First-principles data

formula  theory  remark  result
interface between crystalline Nb3TiN4 and amorphous hafnium silicate  r2SCAN with HSE06 band edges  a learned potential made the glass; doubtful  hole barrier height 4.677 eV
amorphous Sr0.7Nb0.3O1.45 on GaN  r2SCAN with hybrid band edges  a learned potential made the glass  valence band offset ΔEv (positive if lower in Sr0.7Nb0.3O1.45) 0.902 eV
interface between MoSn and amorphous zirconia  r2SCAN with HSE06 band edges  a learned potential made the glass; doubtful  hole barrier height 3.501 eV
amorphous Mg0.5Si0.5O1.29N0.14 on gallium nitride  r2SCAN with hybrid band edges  a learned potential made the glass  valence band offset ΔEv (positive if lower in Mg0.5Si0.5O1.29N0.14) 0.806 eV
interface between Ir3Ba and amorphous hafnium oxide  r2SCAN with HSE06 band edges  a learned potential made the glass; doubtful  hole barrier height 4.096 eV
amorphous Ti0.7Ga0.3O1.85 on Si  r2SCAN with hybrid band edges  a learned potential made the glass; this method failed its lab check  valence band offset ΔEv (positive if lower in Ti0.7Ga0.3O1.85) 3.679 eV
crystalline MoTaC2 on amorphous Al2O3 with 7 O/nm² between them  r2SCAN with HSE06 band edges  a learned potential made the glass; doubtful  hole barrier height 3.419 eV
amorphous Zn0.6Si0.4O1.4 on gallium nitride  r2SCAN with hybrid band edges  a learned potential made the glass  valence band offset ΔEv (positive if lower in Zn0.6Si0.4O1.4) 1.221 eV
amorphous Ti0.2Si0.8O2 on 4H-SiC  r2SCAN with hybrid band edges  a learned potential made the glass  valence band offset ΔEv (positive if lower in Ti0.2Si0.8O2) 2.98 eV
tetragonal Ta4N5(100) on monoclinic bismuth diselenide (10-1)  r2SCAN+rVV10 with HSE06 band edges  this method failed a lab check: a barrier's change between two metals on one substrate  hole barrier height 0.145 eV
interface between AuCd and amorphous hafnium oxide  r2SCAN with HSE06 band edges  a learned potential made the glass; doubtful  hole barrier height 3.78 eV
amorphous La1O0.91N0.39 on 4H-SiC  r2SCAN with hybrid band edges  a learned potential made the glass  valence band offset ΔEv (positive if lower in La1O0.91N0.39) 0.0880 eV
interface between Pt3Ru and amorphous alumina  r2SCAN with HSE06 band edges  a learned potential made the glass; doubtful  hole barrier height 3.077 eV
amorphous Hf2Y2O7 on gallium nitride  r2SCAN with hybrid band edges  a learned potential made the glass  valence band offset ΔEv (positive if lower in Hf2Y2O7) 1.305 eV
PtSn4/cadmium sulfide (0001) metal-semiconductor junction  r2SCAN with HSE06 band edges  this method failed its lab check  hole barrier height 2.04 eV
amorphous calcium zirconate on gallium nitride  r2SCAN with hybrid band edges  a learned potential made the glass  valence band offset ΔEv (positive if lower in CaZrO3) 1.03 eV